First-principles data

[r²SCAN] tetragonal YPdAsO (P4/nmm): Y-site Vzz = 9.16 ×10²¹ V/m², EFG asymmetry parameter η at the Y site = 0.00, As-site Vzz = 2.26 ×10²¹ V/m², EFG asymmetry parameter η at the As site = 0.00, As quadrupolar coupling magnitude = 17.0 MHz, position of the highest-frequency peak in the arsenic NQR spectrum = 8.52 MHz